Calculated properties

According to HSE06, a phosphorus–vacancy defect pair (P$_{\mathrm{Ge}}$–V$_{\mathrm{Ge}}$) in α-quartz germanium dioxide (remark: P_Ge–v_Ge can rearrange into a lower defect) has a magnetic moment (q = -1) of 0 μ_B. According to HSE06, ZnLi3 (Pm-3m) has an electronic density of states near the Fermi level (within about 0.2 eV) of 0.358 states/eV per atom and a mean Fermi speed of 8.932 10⁵ m/s.